Ra3CoNb2O9 (P-3m1) by r2SCAN+U -> energy above hull (E<sub>hull</sub>) 0.0 meV/atom, crystallographic density D<sub>x</sub> 8.26 g/cm³, formation energy with SOC -2.962 eV atom⁻¹
La<sub>2</sub>HfVN<sub>5</sub> (#36) by r²SCAN -> energy above hull (E<sub>hull</sub>) 23 meV/atom, cohesive energy (E<sub>coh</sub>) 6.36 eV atom⁻¹, crystallographic density D<sub>x</sub> 7.42 g/cm³, formation energy with SOC -1.603 eV atom⁻¹
RbKPu<sub>2</sub>Cl<sub>8</sub> (#10) by r2SCAN+rVV10 -> energy above hull (E<sub>hull</sub>) 102 meV/atom, cohesive energy (E<sub>coh</sub>) 4.02 eV atom⁻¹, crystallographic density D<sub>x</sub> 3.76 g/cm³, formation energy with SOC -2.359 eV atom⁻¹
Mn<sub>3</sub>ClF<sub>5</sub> (#65) by r2SCAN+U -> energy above hull (E<sub>hull</sub>) 37 meV/atom, crystallographic density D<sub>x</sub> 3.79 g/cm³
RaH<sub>2</sub> (#194) by r²SCAN -> energy above hull (E<sub>hull</sub>) 21 meV/atom, cohesive energy (E<sub>coh</sub>) 2.56 eV atom⁻¹, crystallographic density D<sub>x</sub> 6.66 g/cm³, formation energy with SOC -0.517 eV atom⁻¹
Ba3Sc2Ge4O14 (C2) by r²SCAN -> energy above hull (E<sub>hull</sub>) 1 meV/atom, cohesive energy (E<sub>coh</sub>) 5.74 eV atom⁻¹, crystallographic density D<sub>x</sub> 4.94 g/cm³
MgTi<sub>2</sub>O<sub>2</sub>(PO<sub>4</sub>)<sub>2</sub> (#14) by r²SCAN -> energy above hull (E<sub>hull</sub>) 0.0 meV/atom, cohesive energy (E<sub>coh</sub>) 6.01 eV atom⁻¹, crystallographic density D<sub>x</sub> 3.27 g/cm³
Ra<sub>2</sub>CuO<sub>3</sub> (#71) by r2SCAN+U -> energy above hull (E<sub>hull</sub>) 0.0 meV/atom, crystallographic density D<sub>x</sub> 8.45 g/cm³, formation energy with SOC -2.084 eV atom⁻¹
PuO<sub>2</sub>(OH)<sub>2</sub> (#12) by r2SCAN+rVV10 -> energy above hull (E<sub>hull</sub>) 21 meV/atom, cohesive energy (E<sub>coh</sub>) 4.82 eV atom⁻¹, crystallographic density D<sub>x</sub> 6.66 g/cm³, formation energy with SOC -2.039 eV atom⁻¹
Y<sub>2</sub>PdPtSb<sub>2</sub> (#6) by r²SCAN -> energy above hull (E<sub>hull</sub>) 1 meV/atom, cohesive energy (E<sub>coh</sub>) 5.15 eV atom⁻¹, crystallographic density D<sub>x</sub> 8.43 g/cm³, formation energy with SOC -1.288 eV atom⁻¹
KCeAgSe3 (P21/m) by r2SCAN+rVV10 -> energy above hull (E<sub>hull</sub>) 22 meV/atom, cohesive energy (E<sub>coh</sub>) 4.15 eV atom⁻¹, crystallographic density D<sub>x</sub> 5.11 g/cm³
Ba3Pr2UAs6 (C2/m) by r2SCAN+rVV10 (remark: 4f levels left out) -> energy above hull (E<sub>hull</sub>) 44 meV/atom, crystallographic density D<sub>x</sub> 6.22 g/cm³, formation energy with SOC -1.401 eV atom⁻¹
Cs4Mn2PdF12 (I41/amd) by r2SCAN+U -> energy above hull (E<sub>hull</sub>) 25 meV/atom, crystallographic density D<sub>x</sub> 4.60 g/cm³
ScPSe<sub>2</sub>S<sub>2</sub> (#2) by r2SCAN+rVV10 -> energy above hull (E<sub>hull</sub>) 10 meV/atom, cohesive energy (E<sub>coh</sub>) 4.19 eV atom⁻¹, crystallographic density D<sub>x</sub> 3.44 g/cm³
SrLaFeRuO<sub>6</sub> (#7) by r2SCAN+U -> energy above hull (E<sub>hull</sub>) 8 meV/atom, crystallographic density D<sub>x</sub> 6.52 g/cm³
Rb<sub>2</sub>CaCe<sub>2</sub>S<sub>6</sub> (#12) by r2SCAN+rVV10 -> energy above hull (E<sub>hull</sub>) 46 meV/atom, cohesive energy (E<sub>coh</sub>) 4.81 eV atom⁻¹, crystallographic density D<sub>x</sub> 3.40 g/cm³
TbH<sub>2</sub>Br (#166) by r2SCAN+rVV10 (remark: 4f levels left out) -> energy above hull (E<sub>hull</sub>) 0.0 meV/atom, crystallographic density D<sub>x</sub> 6.37 g/cm³
SrPb<sub>2</sub>Br<sub>6</sub> (#166) by r2SCAN+rVV10 -> energy above hull (E<sub>hull</sub>) 49 meV/atom, cohesive energy (E<sub>coh</sub>) 3.36 eV atom⁻¹, crystallographic density D<sub>x</sub> 5.10 g/cm³, formation energy with SOC -1.397 eV atom⁻¹
Na2CaOsO6 (P21/c) by r²SCAN -> energy above hull (E<sub>hull</sub>) 0.0 meV/atom, cohesive energy (E<sub>coh</sub>) 4.75 eV atom⁻¹, crystallographic density D<sub>x</sub> 4.91 g/cm³, formation energy with SOC -1.806 eV atom⁻¹
NaBi3V2O10 (P1) by r²SCAN -> energy above hull (E<sub>hull</sub>) 0.0 meV/atom, cohesive energy (E<sub>coh</sub>) 4.86 eV atom⁻¹, crystallographic density D<sub>x</sub> 6.30 g/cm³, formation energy with SOC -1.917 eV atom⁻¹
Rb<sub>2</sub>NiWS<sub>4</sub> (#70) by r2SCAN+rVV10 -> energy above hull (E<sub>hull</sub>) 0.0 meV/atom, cohesive energy (E<sub>coh</sub>) 4.46 eV atom⁻¹, crystallographic density D<sub>x</sub> 4.34 g/cm³, formation energy with SOC -1.041 eV atom⁻¹
Fr<sub>2</sub>Tl<sub>3</sub>Br<sub>5</sub> (#12) by r2SCAN+rVV10 -> energy above hull (E<sub>hull</sub>) 55 meV/atom, crystallographic density D<sub>x</sub> 5.85 g/cm³, formation energy with SOC -1.265 eV atom⁻¹
double perovskite Ba<sub>2</sub>ZnUO<sub>6</sub> by r²SCAN -> energy above hull (E<sub>hull</sub>) 5 meV/atom, cohesive energy (E<sub>coh</sub>) 5.83 eV atom⁻¹, crystallographic density D<sub>x</sub> 7.56 g/cm³, formation energy with SOC -3.048 eV atom⁻¹
PbFeNpO<sub>6</sub> (#163) by r2SCAN+U -> energy above hull (E<sub>hull</sub>) 126 meV/atom, crystallographic density D<sub>x</sub> 7.41 g/cm³
C<sub>13</sub>H<sub>15</sub>Cl<sub>2</sub>NO<sub>2</sub> (#2) by r2SCAN+rVV10 -> energy above hull (E<sub>hull</sub>) 182 meV/atom, cohesive energy (E<sub>coh</sub>) 4.75 eV atom⁻¹, crystallographic density D<sub>x</sub> 1.46 g/cm³
PuAc2Ca3N6 (C2/m, no. 12) by r²SCAN -> energy above hull (E<sub>hull</sub>) 74 meV/atom, cohesive energy (E<sub>coh</sub>) 4.97 eV atom⁻¹, crystallographic density D<sub>x</sub> 7.23 g/cm³, formation energy with SOC -1.238 eV atom⁻¹
Tl<sub>2</sub>Pt<sub>5</sub>S<sub>6</sub> (#14) by r²SCAN -> energy above hull (E<sub>hull</sub>) 0.0 meV/atom, cohesive energy (E<sub>coh</sub>) 4.41 eV atom⁻¹, crystallographic density D<sub>x</sub> 9.58 g/cm³, formation energy with SOC -0.504 eV atom⁻¹
Pb<sub>3</sub>Se<sub>2</sub>I<sub>2</sub> (#12) by r2SCAN+rVV10 -> energy above hull (E<sub>hull</sub>) 26 meV/atom, cohesive energy (E<sub>coh</sub>) 3.19 eV atom⁻¹, crystallographic density D<sub>x</sub> 6.85 g/cm³, formation energy with SOC -0.572 eV atom⁻¹
In2Te3 (Cc) by r2SCAN+rVV10 -> energy above hull (E<sub>hull</sub>) 7 meV/atom, cohesive energy (E<sub>coh</sub>) 2.97 eV atom⁻¹, crystallographic density D<sub>x</sub> 5.63 g/cm³, formation energy with SOC -0.409 eV atom⁻¹; vs experimental value: In2Te3 (F-43m): cohesive energy = 2.72 eV per atom (heats of formation), formation enthalpy = -47 kcal/mol (298 K); In2Te3 (cubic, F-43m): density = 5.75 g/cm³ (298 K)
RbLiRuCl<sub>6</sub> (#149) by r2SCAN+rVV10 -> energy above hull (E<sub>hull</sub>) 63 meV/atom, cohesive energy (E<sub>coh</sub>) 3.31 eV atom⁻¹, crystallographic density D<sub>x</sub> 2.72 g/cm³
KCd2AtO6 (R3) by r²SCAN -> energy above hull (E<sub>hull</sub>) 94 meV/atom, crystallographic density D<sub>x</sub> 6.25 g/cm³, formation energy with SOC -0.826 eV atom⁻¹
Rb3NpPu2Te6 (C2/m) by r2SCAN+rVV10 -> energy above hull (E<sub>hull</sub>) 0.0 meV/atom, cohesive energy (E<sub>coh</sub>) 3.94 eV atom⁻¹, crystallographic density D<sub>x</sub> 6.26 g/cm³, formation energy with SOC -1.413 eV atom⁻¹